Task: estimate the SevenNet-0 (machine-learned potential) result for tetragonal Sn<sub>2</sub>SbTaO<sub>6</sub> [I4/m].
Answer: volume of the unit cell 293.6 Å³, number of formula units Z 2 and volume per atom 14.68 Å³

Q: What does r²SCAN+rVV10 give for tetragonal In<sub>2</sub>CaTe [I4/mmm]?
A: The volume of the unit cell (8 atoms) is 245.0 Å³ and the volume per atom is 30.63 Å³.

Q: What does DFT (r2SCAN) give for hexagonal ZnNi<sub>5</sub> [P-62m]?
A: The volume of the unit cell is 65.10 Å³, the number of atoms in the cell is 6 and the volume per atom is 10.85 Å³.

Q: What does DFT (r2SCAN) give for cubic PaBiBa<sub>2</sub>O<sub>6</sub> [Fm-3m]?
A: The volume of the unit cell is 716.0 Å³ and the number of formula units Z is 4.

Task: estimate the hybrid DFT (HSE06) result for rhombohedral SnCuAu<sub>2</sub> [R3m].
Answer: volume of the unit cell (hexagonal axes) 229.2 Å³ and number of atoms in the cell 12

Task: estimate the DFT-PBEsol result for monoclinic Ge<sub>6</sub>S<sub>5</sub>Se [P2/m].
Answer: volume of the unit cell 232.4 Å³, number of formula units Z 1 and volume per atom 19.36 Å³

Q: What does r²SCAN+rVV10 give for LiVO2(OH)2 [P21]?
A: The volume of the unit cell (Z = 2) is 149.9 Å³.

Q: What does r²SCAN+SOC give for cubic Ir<sub>6</sub>Sc<sub>2</sub>B [Fm-3m]?
A: The volume of the unit cell (Z = 4) is 513.8 Å³.

Q: What does DFT (r2SCAN) give for tetragonal AlAu<sub>5</sub>Sc<sub>4</sub> [P4/mmm]?
A: The volume of the unit cell (Z = 1) is 187.2 Å³ and the volume per atom is 18.72 Å³.

Task: estimate the LAK result for CaTaNO2 [I4/mcm].
Answer: volume of the unit cell (20 atoms) 248.5 Å³ and volume per atom 12.42 Å³

Q: What does PET-OMat-S (machine-learned potential) give for monoclinic Al<sub>2</sub>Co<sub>2</sub>Ge [C2/m]?
A: The volume of the unit cell (Z = 2) is 136.0 Å³.

Task: estimate the r²SCAN+rVV10 result for monoclinic YCBr [C2/m].
Answer: volume of the unit cell (12 atoms) 257.3 Å³ and volume per atom 21.44 Å³

Task: estimate the r²SCAN+SOC result for rhombohedral AlIn<sub>4</sub>N<sub>2</sub>As<sub>3</sub> [R3m].
Answer: volume of the unit cell (hexagonal axes) 650.6 Å³, number of formula units Z 3 and volume per atom 21.69 Å³

Task: estimate the MS-B86bl result for tetragonal Cu<sub>2</sub>LaP<sub>2</sub> [I4/mmm].
Answer: volume of the unit cell (Z = 2) 168.2 Å³ and volume per atom 16.82 Å³

Q: What does r²SCAN+rVV10 give for monoclinic Tl<sub>7</sub>O<sub>2</sub>F<sub>3</sub> [Cm]?
A: The volume of the unit cell is 543.1 Å³, the number of atoms in the cell is 24 and the volume per atom is 22.63 Å³.

Q: What does DFT (r2SCAN) give for monoclinic SnKH [P2<sub>1</sub>/m]?
A: The volume of the unit cell (6 atoms) is 165.6 Å³ and the volume per atom is 27.59 Å³.

Q: What does hybrid DFT (HSE06) give for hexagonal PtKH<sub>3</sub> [P6<sub>3</sub>/mmc]?
A: The volume of the unit cell is 152.1 Å³, the number of atoms in the cell is 10 and the volume per atom is 15.21 Å³.

Q: What does DFT-PBEsol give for tetragonal InAuS<sub>2</sub> [P4<sub>2</sub>/m] (remark: doubtful: it relaxed to a cell whose proportions differ from the given one's by over 8%)?
A: The volume of the unit cell (8 atoms) is 230.7 Å³ and the volume per atom is 28.83 Å³.

Q: What does DFT-PBEsol give for cubic GaAlSc<sub>2</sub> [Fm-3m]?
A: The volume of the unit cell is 294.5 Å³ and the number of formula units Z is 4.

Q: What does WC give for cubic Ti<sub>2</sub>LaKO<sub>6</sub> [Fm-3m]?
A: The volume of the unit cell (Z = 4) is 469.7 Å³.

Task: estimate the DFT-PBEsol result for tetragonal Sn<sub>2</sub>Fe<sub>2</sub>La [I4/mmm].
Answer: volume of the unit cell 209.6 Å³ and number of atoms in the cell 10

Task: estimate the DFT (r2SCAN) result for triclinic Pd<sub>2</sub>SiGe<sub>5</sub>P<sub>4</sub> [P1].
Answer: volume of the unit cell 221.5 Å³ and number of atoms in the cell 12

Q: What does DFT-PBEsol give for Ni2Cu3 [C2/m]?
A: The volume of the unit cell is 108.9 Å³ and the number of formula units Z is 2.

Q: What does DFT-PBEsol give for monoclinic Zn<sub>5</sub>Pd<sub>2</sub>Mg [C2/m]?
A: The volume of the unit cell (16 atoms) is 236.1 Å³.